r2SCAN+rVV10 predicts that K2AgAsCl6 in R-3 has a computed least direct gap of 2.69 eV. r2SCAN+U gives CeI2Br in P21/m a site moments (Ce) of 1.01 μB.